DFT results

| Compound | Space group | Method | Remark | Result |
|---|---|---|---|---|
| TmYO2(O2) | Cm, No. 8 | r2SCAN meta-GGA | 4f moments left out | total spin moment 0.00 μB per formula unit |
| TaV2C | P-3m1 | r2SCAN meta-GGA | - | total magnetic moment 0.00 μB per formula unit |